Computed values

cubic Al3S4 in Fd-3m
functional: OFR2
unit cell volume: 1001 Å³
number of formula units Z: 8